DFT results

Task: estimate the PET-MAD, anharmonic (SCPH), on a structure that the potential relaxed and DFT didn't result for Hg1 K1 Sb1 (P4/nmm, no. 129) (temperature: 600).
Answer: static frequency of the softest supercell mode at 600 K from SCPH with an MLIP 11 cm-1, static frequency of the softest cell-doubling mode at 600 K (SCPH, machine-learned potential) 11 cm-1, static SCPH frequency of the lowest zone-center optical mode at 600 K using an MLIP 26 cm-1, lowest static optical phonon frequency at Γ, if that mode is polar (SCPH, ML potential, 600 K) 26 cm-1, lattice anharmonicity σ for thermal plus zero-point displacements at 600 K by SCPH with a machine-learning force field 0.59 and volume at 600 K from SCPH with a machine-learned potential 34.85 Å^3/atom